Computed values

SrO (space group P6₃/mmc, No. 194) was studied in rigid-ion Morse (force field), where its isotropic shear modulus μ (Hill approximation) equals 13.61 GPa, its Young's modulus (Voigt–Reuss–Hill average) equals 37.81 GPa, its relative energy (rocksalt phase = 0) equals 152.3 meV/atom, its Poisson's ratio (Voigt–Reuss–Hill average) equals 0.389, its polycrystalline longitudinal sound velocity equals 4.276 km/s and its transverse sound velocity vt of the polycrystalline aggregate equals 1.822 km/s. In the lab, SrO (Fm-3m) shows a shear modulus of 58.1 GPa (298 K), a Poisson's ratio of 0.212 (300 K, Hill average of single-crystal elastic constants) and a longitudinal speed of sound of 5.761 km/s (240 K, Hill average of single-crystal elastic constants). In the lab, SrO (cubic, Fm-3m) shows a Young's modulus of 143 GPa (polycrystal, 293 K). In the lab, SrO (rock salt, Fm-3m) shows a transverse speed of sound of 3.435 km/s (single crystal, 298 K, Hill average from single-crystal constants, ultrasonic pulse).

Within MACE-MPA-0+D3(BJ) (machine-learned potential), LiNbOsGe (space group F-43m) is found to have an isotropic shear modulus μ (Hill approximation) of 75.14 GPa, a Young's modulus (Voigt–Reuss–Hill average) of 204.4 GPa, a stiffness matrix element C11 of 289.3 GPa, a stiffness matrix element C12 of 221.4 GPa, a stiffness matrix element C44 of 126.9 GPa and a Poisson's ratio (Voigt–Reuss–Hill average) of 0.360.